DFT results

formula & symmetry & method & result \\
\hline
cubic YRh$_2$Al & #225 & r2SCAN meta-GGA & ε″ (interband, 3 eV) 11; ε″ (interband, 5 eV) 7.0 \\
trigonal Mg$_2$ZrN$_2$ & #164 & r2SCAN+rVV10 & ε″ (interband, 3 eV) 3.5; ε″ (interband, 5 eV) 4.8 \\
cubic MoZn$_6$ & #225 & r2SCAN meta-GGA & ε″ (interband, 3 eV) 15; ε″ (interband, 5 eV) 9.8 \\
hexagonal La$_5$Ge$_3$C & #193 & r2SCAN meta-GGA & ε″ (interband, 3 eV) 12; ε″ (interband, 5 eV) 11 \\
Lu2Rh2O7 & Fd-3m & r2SCAN meta-GGA & ε″ (interband, 3 eV) 2.1; ε″ (interband, 5 eV) 5.8 \\
orthorhombic Au$_2$SnTe$_3$ & #44 & r2SCAN+rVV10 & ε″ (interband, 0.5 eV) 18; ε″ (interband, 0.75 eV) 15; ε″ (interband, 1 eV) 15; ε″ (interband, 1.25 eV) 13; ε″ (interband, 1.5 eV) 9.9; ε″ (interband, 2 eV) 8.3 \\
orthorhombic La$_2$Ir$_5$B$_4$ & #69 & r2SCAN meta-GGA & ε″ (interband, 0.5 eV) 15; ε″ (interband, 0.75 eV) 8.8; ε″ (interband, 1 eV) 15; ε″ (interband, 1.25 eV) 27; ε″ (interband, 1.5 eV) 20; ε″ (interband, 2 eV) 23 \\
tetragonal EuFe$_2$Si$_2$ & #139 & r2SCAN meta-GGA & ε″ (interband, 0.5 eV) 61; ε″ (interband, 0.75 eV) 42; ε″ (interband, 1 eV) 30; ε″ (interband, 1.25 eV) 24; ε″ (interband, 1.5 eV) 21; ε″ (interband, 2 eV) 18 \\
monoclinic P$_2$H$_4$I$_3$ & #15 & r2SCAN+rVV10 & ε″ (interband, 0.5 eV) 23; ε″ (interband, 0.75 eV) 3.3; ε″ (interband, 1 eV) 1.0; ε″ (interband, 1.25 eV) 0.65; ε″ (interband, 1.5 eV) 0.59; ε″ (interband, 2 eV) 0.49 \\
trigonal Hf$_3$NbAl$_2$C$_2$ & #156 & r2SCAN meta-GGA & ε″ (interband, 3 eV) 15; ε″ (interband, 5 eV) 9.5 \\
Ba2InAl & Amm2 & r2SCAN meta-GGA & ε″ (interband, 3 eV) 9.7; ε″ (interband, 5 eV) 4.2 \\
tetragonal YNiSi & #109 & r2SCAN meta-GGA & ε″ (interband, 0.5 eV) 53; ε″ (interband, 0.75 eV) 38; ε″ (interband, 1 eV) 35; ε″ (interband, 1.25 eV) 26; ε″ (interband, 1.5 eV) 21; ε″ (interband, 2 eV) 13 \\